When CsVS3 (P-1) is calculated with HSE06 (remark: other calculations of this phase find no net moment), the total magnetization per formula unit is 1.0 Bohr magnetons.